First-principles data

DFT (r2SCAN) run on CuPdP2O7 (space group C2/c) finished: magnetic moment = 1.00 μB/formula unit
r²SCAN+rVV10 run on Y(OH)S·H2O (space group Pmm2) finished: magnetic moment = 0.00 μB/formula unit
r²SCAN+rVV10 run on Y2Br3 (space group C2/m) finished: magnetic moment = 0.00 μB/formula unit
r²SCANh run on BaThAlAs3 (space group Pnma) finished: magnetic moment = 0.00 μB/formula unit
DFT-PBEsol run on RuFe2Co (space group P4/mmm) (remark: another spin order may be lower) finished: magnetic moment = 7.38 μB/formula unit
DFT (r2SCAN) run on δ-NbN finished: magnetic moment = 0.00 μB/formula unit
r²SCAN+rVV10 run on HgIn2SiTe4 (space group I-42m) finished: magnetic moment = 0.00 μB/formula unit
DFT (LDA) run on FeCoPtNi (space group Pmmm) finished: magnetic moment = 5.32 μB/formula unit
DFT-PBEsol run on half-Heusler MgPtSb finished: magnetic moment = 0.00 μB/formula unit
DFT-PBEsol run on NaCa2NTe (space group P4/mmm) finished: magnetic moment = 0.00 μB/formula unit
DFT-PBE run on RuNbO4 (space group I-4m2) (remark: another spin order may be lower) finished: magnetic moment = 0.72 μB/formula unit
DFT (r2SCAN) run on LiMg3V3O7 (space group R3) finished: magnetic moment = 0.00 μB/formula unit
DFT (r2SCAN) run on Cs2EuI4 (space group I4/mmm) finished: magnetic moment = 0.00 μB/formula unit
PBE0 run on LuTiTaO6 (space group P21/c) finished: magnetic moment = 0.00 μB/formula unit
DFT-PBEsol run on VRh2Sn (space group I4/mmm) (remark: other calculations of this phase find no net moment) finished: magnetic moment = 1.17 μB/formula unit
DFT (r2SCAN) run on TlBaLaWO6 (space group F-43m) finished: magnetic moment = 0.00 μB/formula unit